DFT results

Formula  Symmetry  Method  Result
Cs2La2Te3  No. 166  vdW-DF-cx  exfoliation energy normalised by in-plane area 16.1 meV/Å²
PSe2  No. 12  r2SCAN+rVV10  exfoliation energy normalised by in-plane area 18.3 meV/Å²; per-atom exfoliation energy 86 meV per atom; E_exf (unrelaxed layer) 22.4 meV/Å²; monolayer ionization potential 4.90 eV
Mn2SnS6  C2/m  r2SCAN+rVV10  exfoliation energy normalised by in-plane area 18.2 meV/Å²; per-atom exfoliation energy 63 meV per atom; monolayer ionization potential 6.47 eV
ZrGeF6  No. 67  r2SCAN+rVV10  exfoliation energy normalised by in-plane area 19.4 meV/Å²; per-atom exfoliation energy 49 meV per atom; E_exf (unrelaxed layer) 25.9 meV/Å²; monolayer ionization potential 7.39 eV